ZnO, S substitutional on O paired with a S substitutional on O by HSE06 => (2+/0) defect level above the top of the valence band 0.57 eV, (2+/0) defect level below the bottom of the conduction band 1.96 eV